| crystal | space group | functional | result |
|---|---|---|---|
| AuAlO2 | R-3m | PBE | unit cell volume (hexagonal axes) 135.7 Å³; number of atoms in the cell 12; volume per atom 11.31 Å³ |
| IrCuGaAl | Cmme | r²SCAN | unit cell volume 214.3 Å³; number of formula units Z 4; volume per atom 13.39 Å³ |
| V4CN3 | P3m1 | r²SCAN | unit cell volume (Z = 1) 86.48 Å³ |
| RbIn2TiCl6 | R3 | MACE-MPA-0 (machine-learned potential) | unit cell volume (hexagonal axes, Z = 3) 991.3 Å³; volume per atom 33.04 Å³ |
| LiCu4Br5 | Imm2 | r²SCAN | unit cell volume 460.4 Å³; number of atoms in the cell 20 |
| calcite CaCO3 | R-3c | r2SCAN+D4 | unit cell volume (hexagonal axes, 30 atoms) 367.1 Å³ |
| K2Ni2(SeO3)3 | R3m | r²SCAN | unit cell volume (hexagonal axes) 682.1 Å³; number of atoms in the cell 48; volume per atom 14.21 Å³ |
| ZrNi5 | F-43m | r2SCAN+rVV10 | unit cell volume (Z = 4) 289.1 Å³ |
| CuAu-ordered InGaP2 | - | GFN1-xTB (tight binding) | unit cell volume (4 atoms) 96.26 Å³ |
| beta-CuCNS | R3m | PBEsol | unit cell volume (hexagonal axes, 12 atoms) 199.7 Å³ |
| CdSr2IrO5 | Immm | LDA | unit cell volume (Z = 2) 249.8 Å³ |
| InAlPAs | Pmm2 | PBEsol | unit cell volume 192.1 Å³; number of formula units Z 2; volume per atom 24.01 Å³ |
| NiSc2Se5 | Cm | r2SCAN+rVV10 | unit cell volume (96 atoms) 2061 Å³ |
| In2SbP | P-4m2 | MACE-MPA-0 (machine-learned potential) | unit cell volume 124.8 Å³; number of formula units Z 1 |
| AlBO3 | P21/c | r2SCANh | unit cell volume (40 atoms) 306.0 Å³; volume per atom 7.650 Å³ |
| Sc2SnTe | I41/amd | r2SCAN+rVV10 | unit cell volume (16 atoms) 405.1 Å³ |